First-principles data

Crystal; Symmetry; Method; Result
orthorhombic silicon(IV) sulfide; -; optB88-vdW; cell volume V (Z = 4) 292.8 Å³
TiHfGe2C4; P3m1; DFT-PBEsol; unit cell volume (8 atoms) 105.2 Å³
Al2CuAg; I-4m2; BEEF-vdW; "unit cell volume 124.8 Å³; number of formula units Z 2"
Zr2N2O; I4/mmm; DFT-PBEsol; cell volume V (Z = 2) 175.2 Å³
InSc3N4; Cmmm; PET-OMat-S+D3(BJ) (machine-learned potential); "volume of the conventional unit cell 185.5 Å³; number of formula units Z 2; volume per atom 11.59 Å³"
FeNi3LiO5; Cm; r2SCAN+U; conventional cell volume (Z = 2) 181.8 Å³
ZnPd3; Pm-3m; HSE12; volume of the unit cell (4 atoms) 58.61 Å³
ordered Mg0.25Cd0.75Se; P-4m2; DFT-r2SCAN; cell volume (8 atoms) 226.0 Å³